DFT results

NaMoO2 (space group P63/mmc) by r2SCAN+U => shear modulus G 56 GPa, E-modulus 143 GPa
Ba5Au2In (space group I4/mcm) by r2SCAN => Au–Au nearest-neighbor distance 3.11 Å, NN Ba–Au separation 3.45 Å, NN Ba–In separation 3.79 Å
K7NbAs4 (space group Pmn21) by r2SCAN+rVV10 => Pugh's ratio B/G 2.90, v_l 3.13 km/s, transverse sound velocity 1.52 km/s, Debye-averaged speed of sound 1.71 km/s, Debye temperature 161 K, minimum lattice thermal conductivity 0.34 W m⁻¹ K⁻¹
Ba2ZnO3 (space group Immm), -1% uniaxial strain along [100] by GW (G₀W₀@HSE06) => calculated lowest direct bandgap 2.367 eV
9R-barium metasilicate, P atom occupying a Si lattice site, site 3b at 0 0 0.5 by DD-RSH-CAM => transition level ε(+1/-1) measured from the VBM 5.14 eV, transition level ε(+1/-1) measured down from the CBM 1.74 eV
CaMg4Au (space group Pmma) by r2SCAN => electron occupation of the 5d subshell per gold atom 9.8, mean energy of the filled gold 5d states measured from the Fermi level -5.30 eV
MgPt2Si2 (space group C2/m) by r2SCAN => C11 267 GPa, C12 105 GPa, C13 84.4 GPa, C22 310 GPa, C23 89.1 GPa, C33 211 GPa
Hf6CrSb2 (space group P-62m) by r2SCAN => average spin moment per Cr atom including induced moments 2.54 μB
C3H3O3N3 (space group C2/c) by r2SCAN+rVV10 => electron effective mass at 10° from the c axis 2.1 mₑ, electron effective mass along b 4.0 mₑ, electron effective mass at 10° from the normal to the bc plane 11 mₑ
Ba3Pd9SbP2 (space group P-3m1) by r2SCAN => C_abs/V of a small sphere in water (400–700 nm) 18 μm²/μm³, C_abs/V of a small sphere in water (700–1350 nm) 8.1 μm²/μm³
Mg2Pt2Sn (space group Immm) by HSE06 => calculated E_g 0.00 eV
amorphous Nb0.59Ti0.24Ta0.11Ba0.06O2.29 by r2SCAN+rVV10 (remark: a learned potential made the glass) => mass density 4.623 g/cm³, E-modulus 72.070 GPa, mean number of nearest neighbours around a cation 5.667, mean bond length ⟨d⟩ 2.021 Å, formation energy per atom -2.999 eV atom⁻¹
Sc2PbTiO6 (space group R3), +3.6% biaxial strain in the (0001) plane by PBEsol => E(ε) − E(0) 29.97 meV per atom, mean biaxial stress (tension positive) 10.64 GPa
ZrNiAl (space group Pnma) by r2SCAN => unscreened free-electron (Drude) plasma energy 3.48 eV, lowest unscreened intraband plasma energy over electric-field directions 2.75 eV, energy of the lowest plasmon mode 16.31 eV, Q_LSP (−ε′/ε″) at 633 nm 0.12, solar absorptivity of the opaque material 42 %, T_vis of a 10 nm film 29 %
SrNiSeO6 (space group P312) by MACE-MPA-0+D3(BJ) (machine-learned potential) => G_H 47.48 GPa, polycrystalline Young's modulus (Hill) 124.7 GPa, elastic tensor component C11 227.3 GPa, elastic tensor component C12 100.1 GPa, elastic tensor component C13 60.44 GPa, elastic tensor component C33 145.8 GPa
Cd2Te3O8 (space group C2/c), temperature: 900, bands: hse06, carriers: electrons, doping: 19 by AMSET without the carriers' screening of phonons (r2SCAN's bands fitted to HSE06's, with spin-orbit coupling) => thermoelectric power from AMSET for 10¹⁹ electrons/cm³ at 900 K -508 μV K⁻¹, AMSET-calculated power factor (PF) at 900 K, maximised over electron concentration 1.9 μW/(cm K²), maximum n-type power factor along the best axis at 900 K (AMSET) 3.9 μW/(cm K²), ratio of the maximum n-type power factor along the best axis to the worst-axis power factor at the same carrier concentration (AMSET, 900 K) 6.3, peak dimensionless figure of merit for electron carriers at 900 K with an assumed phonon thermal conductivity κ_ph 0.16
Mg2HgS3 (space group Fdd2), Li atom occupying a Mg lattice site, site 16b at 0.0 0.17 0.5 by r2SCAN with HSE06 band edges => zero-phonon line for electron capture in charge state 0 2.17 eV, reorganization energy for electron capture by the q = 0 defect 0.74 eV, mean phonon energy ħω for electron capture at q = 0 24 meV, lower bound on the HR factor for electron capture at charge 0 31.0, classical barrier for nonradiative electron capture in the 0 charge state 0.68 eV, vertical emission energy for radiative electron capture by the 0 state 1.42 eV
Pt8Ga2Sb (space group C2/m), 121Sb Mössbauer spectrum by r2SCAN => Sb IS vs. InSb 1.18 mm/s, nuclear quadrupole coupling constant of antimony -8.41 mm/s, V_zz(Sb) 19.2 ×10²¹ V/m², (V_xx − V_yy)/V_zz at the Sb site 0.84
zircon-type ScVO4 (space group I41/amd), Zn substituting for V, 1 in 6 by r2SCAN => energy of substitution 10.67 eV
GaAlPSb (space group Pm), Sn atom occupying an Al lattice site (site 1 of 3), 1 in 12 by r2SCAN => lattice parameter a 7.139 Å, length of lattice vector b 4.131 Å, c-axis lattice parameter 10.08 Å, average distance from the impurity site to the 4 nearest atoms 2.652 Å, volumetric strain based on volume per atom 1.078 %
K2LiGaF6 (space group Fm-3m), K antisite on the Li site, in the growth that favours it most by r2SCAN with HSE06 band edges (remark: further charges may be stable) => energy of defect formation with the Fermi level at the gap centre 2.05 eV
SrTi(PO4)2 (space group C2/c), free carriers (electrons) by HSE06 + SOC => maximum S²σ/τ at 300 K 16 ×10¹⁰ W/(m K² s), maximum S²σ/τ at 600 K 18 ×10¹⁰ W/(m K² s), maximum S²σ/τ at 900 K 17 ×10¹⁰ W/(m K² s)
Cr3Mn4 (space group I4/mmm), (001) surface, 9.7 Å film by v2-sregTM => electron work function 4.24 eV
Sr2FeO4 (space group I4/mmm) by r2SCAN+U => B_0 126 GPa